LaScCu2As4 (P4mm)
functional: r²SCAN
La 5d orbital occupancy per atom: 2.2
La 4f orbital occupancy per atom: 0.2
centre of gravity of the occupied La 4f states with respect to the Fermi energy: -1.76 eV
Sc 3d orbital occupancy per atom: 1.9
centre of gravity of the occupied Sc 3d states with respect to the Fermi energy: -2.35 eV
Cu 3d orbital occupancy per atom: 9.7

TlBe2NpCl8 (R-3)
functional: r2SCAN+U
Tl 6s orbital occupancy per atom: 2.0
barycentre of the filled part of the Tl 6s band referenced to the valence band edge E_v: -3.63 eV
Tl 6p orbital occupancy per atom: 0.5
Np 6d orbital occupancy per atom: 1.5
Np 5f orbital occupancy per atom: 4.2
barycentre of the filled part of the Np 5f band referenced to the valence band edge E_v: -0.28 eV

W2FeNi6 (C2/m)
functional: r²SCAN
heat of formation: 0.06 eV per atom

ordered W0.25Mo0.75 (Fm-3m), under 5 GPa pressure
functional: vdW-DF2
G_Hill: 119.2 GPa
polycrystalline Young's modulus (Hill): 309.8 GPa
elastic stiffness constant C11: 445.5 GPa
elastic stiffness constant C12: 163.9 GPa
elastic stiffness constant C44: 106.6 GPa
Hill-averaged Poisson ratio: 0.300

potassium selenide (110) (Fm-3m) deposited on barium orthotitanate (10-1) (P21/c)
functional: r2SCAN+rVV10
ideal work of separation (W_sep): 0.621 J m-2
shortest interatomic distance across the interface: 2.54 angstrom
interface dipole Δ: -0.0336 eV

SC16 gallium monoarsenide (Pa-3)
functional: r²SCAN
specific heat capacity at 300 K: 0.326 J/(g K)

BaMnBr4 (I41/amd)
functional: r2SCAN+U+rVV10
maximum local spin magnetic moment μ_spin within a sphere: 4.42 μ_B

Cs2UO2F4 (C2/m)
functional: r2SCAN shifted to the HSE06 gap
refractive index n (λ → ∞): 1.59
electronic contribution to the dielectric constant: 2.54
refractive index at 589 nm: 1.61
Δn (long-wavelength limit): 0.140
Δn at 589 nm: 0.145
Abbe coefficient: 64

Ag9Au2Sn (P4/mmm)
functional: r²SCAN
Ag 4d projected DOS at the Fermi level (states/eV per Ag atom): 0.045
Au 5d projected DOS at the Fermi level (states/eV per Au atom): 0.065
Sn 5s projected DOS at the Fermi level (states/eV per Sn atom): 0.089
Sn 5p projected DOS at the Fermi level (states/eV per Sn atom): 0.67

MnGa4 (Pnnm), double counting: following, bands: pbesol, kelvin: 600
functional: PBEsol+DMFT at 600 K
percentage of magnetic-ion-derived states at the poorer edge of the DMFT gap E_g, reported as 0 if E_g is zero or set by a wide band: 0.00 %

ScZr3N4 (C2/m), (101) surface
functional: r²SCAN
work function: 2.01 eV

C14H10N2O5Zn (P2/c)
functional: r2SCAN+rVV10 shifted to the HSE06 gap
refractive index n_c at 589 nm: 1.59
RI at 589 nm (along b): 1.98
refractive index at 589 nm normal to the bc plane: 2.32

hafnium tungstate (HfW2O8) (P213)
functional: r²SCAN
average Bader volume per Hf atom: 10.0 Å3
average Bader volume per W atom: 11.4 Å3
average Bader volume per O atom: 17.9 Å3

Ti6Al2C (P-3m1)
functional: r²SCAN
atomic volume: 15.4 Å³ per atom

chromic chloride (CrCl3) (C2/m)
functional: r2SCAN+U+rVV10
saturation magnetization: 0.39 T
measured: CrCl3 (phase not stated): saturation magnetisation = 0.388 T

Mo0.897W0.103S2 (R3m), random substitutional alloy
functional: HSE
computed E_g^SOC: 1.43 eV
computed minimum direct band gap over the sampled k-points: 2.15 eV
computed band gap bowing parameter: 0.07 eV

VWMo (Amm2)
functional: r²SCAN
Fermi-level DOS including spin-orbit effects: 0.42 per eV per atom

Sr2Ag2SiGe (P4mm)
functional: HSE
remark: doubtful: it includes the strain energy of another functional's geometry
heat of formation: -0.29 eV per atom

Sr2CuO2Br (R-3m), nitrogen on the oxygen site, at the chemical potential limit most favorable to the defect
functional: r2SCAN with HSE06 band edges
formation energy for E_F in the middle of the band gap: 3.59 eV

FeRuRh2 (P4/mmm)
functional: r²SCAN
intensity reflection coefficient at 450 nm: 74 %
intensity reflection coefficient at 550 nm: 75 %
intensity reflection coefficient at 633 nm: 76 %
intensity reflection coefficient at 650 nm: 76 %

LaMgCoGa2 (P4/mmm)
functional: r²SCAN
unscreened free-carrier plasma energy ħω_p: 1.72 eV
minimum unscreened plasma energy over polarizations: 1.55 eV
ħω of the lowest plasmon: 13.10 eV
solar absorptance α_s (opaque): 49 %
VLT (10 nm film): 24 %
spectral width of the hyperbolic regime: 0.00 eV

Zr6ZnO (P-1)
functional: r²SCAN
intensity reflection coefficient at 450 nm: 55 %
intensity reflection coefficient at 550 nm: 55 %
intensity reflection coefficient at 633 nm: 57 %
intensity reflection coefficient at 650 nm: 57 %

YAuSi2 (P21/m)
functional: r²SCAN
resistivity–mean free path product along the worst axis: 55.5 ×10⁻¹⁶ Ω m²

HfSn2SSe5 (P3m1)
functional: B1WC
computed smallest valence-to-conduction band gap at the same k-point: 1.830 eV